Compound & Space group & Functional & Remark & Result \\
\hline
2H-MoSe$_2$ & P6$_3$/mmc, #194 & B3LYP & it relaxed far from the starting structure & volume of the conventional unit cell (6 atoms) 193.1 Å³ \\
MoRh$_2$Al & P4/mmm, #123 & MACE-MPA-0 (machine-learned potential) & - & volume of the conventional unit cell 56.47 Å³; number of formula units Z 1 \\
Li$_8$O$_3$S & P$\bar{4}$2m, #111 & MACE-MPA-0 (machine-learned potential) & - & volume of the conventional unit cell (Z = 1) 177.9 Å³; volume per atom 14.82 Å³ \\
SrPd$_2$Ga & Pmmn, #59 & PBEsol & - & volume of the conventional unit cell 171.0 Å³; number of atoms in the cell 8; volume per atom 21.37 Å³ \\
TaOS & Cmmm & r2SCAN & - & volume of the conventional unit cell 184.5 Å³; number of formula units Z 4 \\
Ti$_2$VPt$_5$ & Ibam, #72 & r2SCAN & - & volume of the conventional unit cell (32 atoms) 483.5 Å³ \\
Y$_{10}$RhAl$_3$ & P6$_3$/mmc, #194 & r2SCAN & - & volume of the conventional unit cell 773.4 Å³; number of formula units Z 2; volume per atom 27.62 Å³ \\
Rb$_2$TeO$_4$ & I4/mmm, #139 & PBEsol & - & volume of the conventional unit cell (Z = 2) 226.1 Å³; volume per atom 16.15 Å³ \\
ZrSi7C4Ge4 & P3m1 & GFN1-xTB (tight binding) & - & volume of the conventional unit cell (16 atoms) 259.0 Å³ \\
Pr8Si4O17N2 & P1 & r2SCAN & - & volume of the conventional unit cell (Z = 1) 451.7 Å³ \\
MgHg$_2$ZnTe$_4$ & P3m1, #156 & r2SCAN & - & volume of the conventional unit cell 266.6 Å³; number of formula units Z 1 \\
Rb$_3$MnO$_3$ & C2/m, #12 & r2SCAN & - & volume of the conventional unit cell (28 atoms) 557.2 Å³; volume per atom 19.90 Å³ \\